Computed values

crystal	symmetry	theory	result
triclinic AuGeSe3	P-1	r2SCAN+rVV10	unit-cell volume 2261 Å³; number of atoms in the cell 80
tetragonal As2Si2TaV	P4mm	r²SCAN	unit-cell volume (6 atoms) 91.07 Å³
trigonal Ag2CaSeTe	P3m1	r²SCAN	unit-cell volume 126.9 Å³; number of atoms in the cell 5
cubic CaHfO6Pb2	F-43m	AM05	unit-cell volume (40 atoms) 574.6 Å³
tetragonal SSr2Te	P4/mmm	r²SCAN	unit-cell volume 131.8 Å³; number of formula units Z 1
orthorhombic C2Cl2FNS	P212121	r2SCAN+rVV10	unit-cell volume 538.9 Å³; number of formula units Z 4; volume per atom 19.25 Å³
monoclinic AlBiIn3P3	Cm	PBEsol	unit-cell volume 425.5 Å³; number of formula units Z 2
monoclinic Mo5O16Pa	P2	r2SCAN+U	unit-cell volume (22 atoms) 295.7 Å³